DFT results

crystal  space group  functional  computed onset–gap separation (E_onset − E_gap) [eV]  optical absorption edge at 10 μm⁻¹ (direct transitions only) [eV]  α_dir(589 nm) [per μm]  ideal solar cell efficiency η (thickness L = 0.5 μm, direct absorption) [%]
Tl2MnTe2  Ibam  r2SCAN+rVV10 shifted to the HSE06 gap  0.15  2.09  10  24.7
Y3Ag3SnS8  #166  r2SCAN shifted to the HSE06 gap  0.79  3.47  1.7  12.3
BaLa2Se4  #122  r2SCAN+rVV10 shifted to the HSE06 gap  0.22  3.09  0.00  7.3
C15H7N3S2  #11  r2SCAN+rVV10 shifted to the HSE06 gap  0.01  2.46  0.00  11.9
PdTeIBr  #2  r2SCAN+rVV10 shifted to the HSE06 gap  0.42  1.51  43  18.7
Ba3AlSb3  #64  r2SCAN+rVV10 shifted to the HSE06 gap  0.22  1.75  18  25.6
Bi2Sn2Se5  #164  r2SCAN shifted to the HSE06 gap+SOC  0.16  0.88  56  0.6
K2TcI2Br4  #12  r2SCAN+rVV10 shifted to the HSE06 gap  0.06  2.48  0.00  14.2
LiAgPdF6  #163  r2SCAN shifted to the HSE06 gap  0.03  2.27  0.00  18.4
CsNpCl6  #166  r2SCAN+rVV10 shifted to the HSE06 gap  0.73  3.64  0.00  3.2
Ba3Si2P4  #15  r2SCAN+rVV10 shifted to the HSE06 gap  0.40  2.18  8.3  20.9
Rb2PtI4Cl2  #12  r2SCAN+rVV10 shifted to the HSE06 gap  0.76  2.42  1.9  12.0
ordered Cs0.5K0.5CaSb  #99  r2SCAN+rVV10 shifted to the HSE06 gap  0.30  2.66  0.00  12.4
Rb2CeSc2S6  #12  r2SCAN+rVV10 shifted to the HSE06 gap  0.36  3.02  0.00  6.7
Tl3BSe3  #11  r2SCAN shifted to the HSE06 gap+SOC  0.49  2.17  7.5  20.7
Ac2NiNpO8  #2  r2SCAN+U shifted to the HSE06 gap  0.15  3.43  0.00  8.5